Simulation summary

Crystal, Symmetry, Case, Method, Remark, Result
MgZn2S3, Imm2, "Li on Mg's site, in the growth that favours it most", r2SCAN with HSE06 band edges, further charges may be stable, energy of formation for net charge +1 with the electron chemical potential at the VBM 1.38 eV; energy of formation for net charge 0 with the electron chemical potential at the VBM 1.14 eV; energy of formation for net charge -1 with the electron chemical potential at the VBM 1.75 eV
BaYCuSe3, No. 63, "V_Ba, in the growth that favours it most", r2SCAN+rVV10 with HSE06 band edges, further charges may be stable, energy of formation for net charge -1 with the electron chemical potential at the VBM 1.55 eV; energy of formation for net charge -2 with the electron chemical potential at the VBM 1.88 eV
ordered GaSb0.5As0.5, No. 122, "V_As, in the growth that favours it most", r2SCAN+rVV10 with HSE06 band edges, -, energy of formation for net charge +1 with the electron chemical potential at the VBM 2.06 eV; energy of formation for net charge 0 with the electron chemical potential at the VBM 2.54 eV; energy of formation for net charge -1 with the electron chemical potential at the VBM 2.58 eV; energy of formation for net charge -2 with the electron chemical potential at the VBM 3.67 eV; energy of formation for net charge -3 with the electron chemical potential at the VBM 4.75 eV
K2LiAlH6, R-3m, "Al on Li's site, in equilibrium with the phases into which the crystal would decompose", r2SCAN with HSE06 band edges, further charges may be stable, energy of formation for net charge +2 with the electron chemical potential at the VBM -2.77 eV; energy of formation for net charge +1 with the electron chemical potential at the VBM 0.09 eV; energy of formation for net charge 0 with the electron chemical potential at the VBM 2.65 eV
InGa2N3, No. 36, "Eu_In, in equilibrium with the phases into which the crystal would decompose", r2SCAN with HSE06 band edges, -, energy of formation for net charge -1 with the electron chemical potential at the VBM 3.19 eV
CaGa2As2, No. 194, "V_Ca, in the growth that favours it most", r2SCAN with HSE06 band edges, further charges may be stable, energy of formation for net charge -2 with the electron chemical potential at the VBM 0.20 eV
CsMgH3, No. 166, "K_Cs, site 3a at 0 0 0, in equilibrium with the phases into which the crystal would decompose", r2SCAN with HSE06 band edges, further charges may be stable, energy of formation for net charge 0 with the electron chemical potential at the VBM 0.27 eV
BaTb2S4, Pnma, "interstitial Tb, in the growth that favours it most", r2SCAN+rVV10 with HSE06 band edges, further charges may be stable, energy of formation for net charge +3 with the electron chemical potential at the VBM -3.40 eV
La3CuO2S3, No. 62, "Co_Cu, in the growth that favours it most", r2SCAN with HSE06 band edges, further charges may be stable, energy of formation for net charge +1 with the electron chemical potential at the VBM -0.62 eV; energy of formation for net charge 0 with the electron chemical potential at the VBM 0.43 eV; energy of formation for net charge -1 with the electron chemical potential at the VBM 2.35 eV; energy of formation for net charge -2 with the electron chemical potential at the VBM 4.87 eV
AuGeAs, No. 5, "Te_As, in the growth that favours it most", r2SCAN with HSE06 band edges, -, energy of formation for net charge +1 with the electron chemical potential at the VBM 0.23 eV; energy of formation for net charge 0 with the electron chemical potential at the VBM 0.68 eV
cubic Sc2O3, Ia-3, "interstitial Fe, in the growth that favours it most", r2SCAN with HSE06 band edges, further charges may be stable, energy of formation for net charge +4 with the electron chemical potential at the VBM -5.17 eV; energy of formation for net charge +3 with the electron chemical potential at the VBM -4.55 eV; energy of formation for net charge +2 with the electron chemical potential at the VBM -2.73 eV; energy of formation for net charge 0 with the electron chemical potential at the VBM 4.76 eV
AgCuZnSnSe4, No. 82, "V_Zn, in the growth that favours it most", r2SCAN+rVV10 with HSE06 band edges, further charges may be stable, energy of formation for net charge -1 with the electron chemical potential at the VBM 1.58 eV; energy of formation for net charge -2 with the electron chemical potential at the VBM 1.84 eV
CrO3, No. 40, "Cl_O, site 4b at 0.25 0.28 0.13, in equilibrium with the phases into which the crystal would decompose", r2SCAN+rVV10 with HSE06 band edges, -, energy of formation for net charge +1 with the electron chemical potential at the VBM 0.08 eV; energy of formation for net charge 0 with the electron chemical potential at the VBM 1.80 eV
CaPdP2O7, No. 74, "Cl_O, site 16j at 0.22 0.14 0.44, in the growth that favours it most", r2SCAN with HSE06 band edges, -, energy of formation for net charge +1 with the electron chemical potential at the VBM 2.05 eV; energy of formation for net charge 0 with the electron chemical potential at the VBM 3.09 eV
Ag2MgGeS4, I-4, "Ge vacancy, in the growth that favours it most", r2SCAN with HSE06 band edges, -, energy of formation for net charge +3 with the electron chemical potential at the VBM 2.09 eV; energy of formation for net charge +2 with the electron chemical potential at the VBM 1.21 eV; energy of formation for net charge +1 with the electron chemical potential at the VBM 2.04 eV; energy of formation for net charge -1 with the electron chemical potential at the VBM 4.36 eV; energy of formation for net charge -2 with the electron chemical potential at the VBM 5.03 eV; energy of formation for net charge -3 with the electron chemical potential at the VBM 8.19 eV
cristobalite-type BAsO4, I-4, "As vacancy, in the growth that favours it most", r2SCAN with HSE06 band edges, further charges may be stable, energy of formation for net charge -3 with the electron chemical potential at the VBM 19.97 eV; energy of formation for net charge -4 with the electron chemical potential at the VBM 26.13 eV; energy of formation for net charge -5 with the electron chemical potential at the VBM 30.86 eV
Zn3SeS2, Cc, "F on Se's site, in the growth that favours it most", r2SCAN with HSE06 band edges, -, energy of formation for net charge +1 with the electron chemical potential at the VBM -0.37 eV; energy of formation for net charge -1 with the electron chemical potential at the VBM 4.12 eV
C9H5N3, No. 14, "S_N, site 4e at 0.38 0.67 0.72, in equilibrium with the phases into which the crystal would decompose", r2SCAN+rVV10 with HSE06 band edges, -, energy of formation for net charge 0 with the electron chemical potential at the VBM 1.20 eV; energy of formation for net charge -1 with the electron chemical potential at the VBM 4.23 eV
scheelite-type LaAsO4, -, "Cl_O, in the growth that favours it most", r2SCAN with HSE06 band edges, -, energy of formation for net charge +1 with the electron chemical potential at the VBM -1.00 eV; energy of formation for net charge 0 with the electron chemical potential at the VBM 3.28 eV; energy of formation for net charge -1 with the electron chemical potential at the VBM 7.02 eV
RuMo2Se4, No. 2, "N_Se, site 2i at 0.37 0.63 0.27, in the growth that favours it most", r2SCAN with HSE06 band edges, further charges may be stable, energy of formation for net charge 0 with the electron chemical potential at the VBM 2.22 eV; energy of formation for net charge -1 with the electron chemical potential at the VBM 2.55 eV
LaAgOTe, No. 129, "V_O, in the growth that favours it most", r2SCAN with HSE06 band edges, further charges may be stable, energy of formation for net charge +2 with the electron chemical potential at the VBM 0.45 eV; energy of formation for net charge +1 with the electron chemical potential at the VBM 1.06 eV; energy of formation for net charge 0 with the electron chemical potential at the VBM 2.65 eV
tetragonal AgInS2, -, "F_S, in the growth that favours it most", r2SCAN with HSE06 band edges, -, energy of formation for net charge +1 with the electron chemical potential at the VBM 0.04 eV; energy of formation for net charge 0 with the electron chemical potential at the VBM 1.49 eV; energy of formation for net charge -1 with the electron chemical potential at the VBM 3.05 eV
Ba2AgSb, Fm-3m, "interstitial H, in the growth that favours it most", r2SCAN+rVV10 with HSE06 band edges, -, energy of formation for net charge +1 with the electron chemical potential at the VBM 0.91 eV; energy of formation for net charge 0 with the electron chemical potential at the VBM 1.37 eV; energy of formation for net charge -1 with the electron chemical potential at the VBM 1.62 eV
KNaSmTaO5, No. 129, "V_K, in the growth that favours it most", r2SCAN with HSE06 band edges, further charges may be stable, energy of formation for net charge 0 with the electron chemical potential at the VBM 1.46 eV; energy of formation for net charge -1 with the electron chemical potential at the VBM 2.59 eV
TbErAg2Se4, No. 35, "V_Ag, in the growth that favours it most", r2SCAN with HSE06 band edges, -, energy of formation for net charge 0 with the electron chemical potential at the VBM 0.69 eV; energy of formation for net charge -1 with the electron chemical potential at the VBM 0.72 eV
TlLaGeSe4, Pbca, "Tl vacancy, in the growth that favours it most", r2SCAN+rVV10 with HSE06 band edges, further charges may be stable, energy of formation for net charge 0 with the electron chemical potential at the VBM 0.86 eV; energy of formation for net charge -1 with the electron chemical potential at the VBM 0.96 eV
InAsS3, No. 36, "S_As, in the growth that favours it most", r2SCAN+rVV10 with HSE06 band edges, -, energy of formation for net charge +1 with the electron chemical potential at the VBM 0.53 eV; energy of formation for net charge 0 with the electron chemical potential at the VBM 1.03 eV; energy of formation for net charge -1 with the electron chemical potential at the VBM 1.53 eV
MgNH, No. 175, "Si_N, site 6k at 0.08 0.35 0.5, in equilibrium with the phases into which the crystal would decompose", r2SCAN with HSE06 band edges, further charges may be stable, energy of formation for net charge +3 with the electron chemical potential at the VBM 0.52 eV; energy of formation for net charge +2 with the electron chemical potential at the VBM 2.32 eV; energy of formation for net charge +1 with the electron chemical potential at the VBM 3.96 eV; energy of formation for net charge 0 with the electron chemical potential at the VBM 5.84 eV; energy of formation for net charge -1 with the electron chemical potential at the VBM 8.70 eV
Cu2GaAlTe4, No. 82, "V_Al, in the growth that favours it most", r2SCAN+rVV10 with HSE06 band edges, -, energy of formation for net charge 0 with the electron chemical potential at the VBM 2.10 eV; energy of formation for net charge -1 with the electron chemical potential at the VBM 2.16 eV; energy of formation for net charge -2 with the electron chemical potential at the VBM 2.55 eV; energy of formation for net charge -3 with the electron chemical potential at the VBM 3.28 eV
rock-salt YN, -, "O_N, in the growth that favours it most", r2SCAN with HSE06 band edges, "further charges may be stable; Its formation energy is below zero at every Fermi level, so either the crystal takes up this defect in bulk, or a competing phase that would limit it isn't listed", energy of formation for net charge +1 with the electron chemical potential at the VBM -1.83 eV
ordered Ga0.75Al0.25Sb, No. 215, "Sb_Ga, in the growth that favours it most", r2SCAN+rVV10 with HSE06 band edges, further charges may be stable, energy of formation for net charge +2 with the electron chemical potential at the VBM 0.74 eV; energy of formation for net charge +1 with the electron chemical potential at the VBM 1.06 eV; energy of formation for net charge 0 with the electron chemical potential at the VBM 1.95 eV
ordered Ge0.25Si0.75, No. 115, "H_i, in the growth that favours it most", r2SCAN with HSE06 band edges, -, energy of formation for net charge +1 with the electron chemical potential at the VBM 1.62 eV; energy of formation for net charge 0 with the electron chemical potential at the VBM 2.51 eV; energy of formation for net charge -1 with the electron chemical potential at the VBM 2.77 eV